Compound	Symmetry	Method	Result
HfF4	P42/m, No. 84	r²SCAN	electron mass (in the ab plane) 3.3 m_e; electron mass (along c) 1.9 m_e
BaP8	P-1	r²SCAN	electron mass (at 39° from the normal to the bc plane) 0.50 m_e; electron mass (at 39° from b) 0.84 m_e; electron mass (at 42° from the normal to the ac plane) 0.93 m_e
BaGeSe3	P21/c, No. 14	r2SCAN+rVV10	electron mass (at 4° from the normal to the bc plane) 0.38 m_e; electron mass (at 4° from c) 0.84 m_e; electron mass (along b) 4.1 m_e
Ba2BePuS5	Cmc21	r2SCAN+rVV10	electron mass (along a) 3.5 m_e; electron mass (along b) 24 m_e; electron mass (along c) 31 m_e
Sr3Fe2RhO9	P-3m1, No. 164	r2SCAN+U	electron mass (in the ab plane) 0.86 m_e; electron mass (along c) 21 m_e
langasite-type La3Zn3SbSi2O14	-	r²SCAN	electron mass (in the ab plane) 0.57 m_e; electron mass (along c) 0.60 m_e
Li2HfS3	C2/c, No. 15	r²SCAN	electron mass (at 4° from [101]) 0.30 m_e; electron mass (along b) 0.37 m_e; electron mass (at 2° from [10−1]) 1.5 m_e
Cu2ZnGeTeS3	Cm, No. 8	r²SCAN	electron mass (along b) 0.16 m_e; electron mass (at 2° from c) 0.18 m_e; electron mass (at 2° from the normal to the bc plane) 0.21 m_e
C20H28MgNa2O26	C2/m, No. 12	r2SCAN+rVV10	electron mass (along a) 2.2 m_e; electron mass (along b) 38 m_e
Rb4SiO4	P-1, No. 2	r²SCAN	electron mass (at 13° from the normal to the bc plane) 0.45 m_e; electron mass (at 12° from b) 0.47 m_e; electron mass (at 9° from the normal to the ab plane) 0.48 m_e
Cs2ZnF4	I4/mmm	r²SCAN	electron mass (in the ab plane) 0.48 m_e; electron mass (along c) 0.46 m_e
Tl3Tm2SbS6	C2/m, No. 12	r2SCAN+rVV10	electron mass (at 6° from [10−1]) 0.17 m_e; electron mass (along [101]) 0.38 m_e; electron mass (along b) 0.40 m_e
SrLu2Se4	Pnma, No. 62	r2SCAN+rVV10	electron mass (along b) 0.24 m_e; electron mass (along c) 0.62 m_e; electron mass (along a) 1.0 m_e
C6H4O2NCl	P-1, No. 2	r2SCAN+rVV10	electron mass (at 32° from [011]) 1.2 m_e; electron mass (at 16° from [01−1]) 3.0 m_e; electron mass (at 4° from a) 13 m_e
BiCoVO5	P-1	r2SCAN+U	electron mass (at 8° from [101]) 3.1 m_e; electron mass (at 20° from [11−1]) 5.7 m_e; electron mass (at 22° from [011]) 13 m_e
Am4Zr3TiO14	R-3m, No. 166	r²SCAN	electron mass (in the ab plane) 11 m_e; electron mass (along c) 8.9 m_e
Rb2MgGeTe4	I-42m	r2SCAN+rVV10	electron mass (in the ab plane) 0.39 m_e; electron mass (along c) 0.48 m_e
Sm3ReO8	P21/c, No. 14	r²SCAN	electron mass (at 27° from [101]) 1.6 m_e; electron mass (along b) 2.5 m_e; electron mass (at 12° from [10−1]) 18 m_e
ZnScAlO4	Imma	r²SCAN	electron mass (along b) 0.35 m_e; electron mass (along c) 0.42 m_e; electron mass (along a) 0.46 m_e
NH4OCN	P4/nmm	r2SCAN+rVV10	electron mass (in the ab plane) 0.54 m_e; electron mass (along c) 0.77 m_e
SrTa2N4	Cmcm, No. 63	r²SCAN	electron mass (along a) 0.28 m_e; electron mass (along b) 0.71 m_e; electron mass (along c) 0.89 m_e
NaV3O6(SO4)2	R32	r²SCAN	electron mass (in the ab plane) 5.8 m_e; electron mass (along c) 12 m_e
Cs3RbZn2Ge2	Pm	r²SCAN	electron mass (at 14° from c) 0.64 m_e; electron mass (along b) 0.66 m_e; electron mass (at 14° from the normal to the bc plane) 0.75 m_e
K2Ac2Ti3O10	I4/mmm, No. 139	r²SCAN	electron mass (in the ab plane) 0.47 m_e